Simulation summary

[r2SCAN+rVV10] Cd5Te4Se in P3m1, interstitial H (remark: may include the filling of a band): H binding energy (one added atom) = -1.73 eV